Simulation summary

Crystal	Symmetry	Theory	Result
P63/mmc Ta2AlC(0001) on P4/mmm MnIr(101)	-	r²SCAN+rVV10	work of separation (WoS) 5.68 J m⁻²; shortest interatomic distance across the interface 2.52 Å; work function difference (film minus the substrate) 0.12 eV
C6H12N2O7P2	P-1	r²SCAN+rVV10	effective mass m_n* for electrons 5° away from [1−10] 6.5 m0; effective mass m_n* for electrons 5° away from [110] 16 m0
C10H8Cl2N2S2Si	P-1	r²SCAN+rVV10 shifted to the HSE06 gap	index of refraction at 589 nm for light polarized 37° from the c-axis 1.90; n(589 nm) at 34° from the a axis 1.92; refractive index at 589 nm in a direction 38° from the b axis 2.06
YCu4Al8	I4/mmm	DFT-r2SCAN	optical dielectric constant (real part, 633 nm) -2.8; imaginary part of the dielectric function at 633 nm 34